DFT results

[r²SCAN+rVV10 with HSE06 band edges] hexagonal CuScO2(11-20) deposited on cubic MgAl2O4(100): valence band offset ΔEv (positive if lower in the substrate) = 1.90 eV, conduction band offset ΔEc (positive if lower in the substrate) = -1.72 eV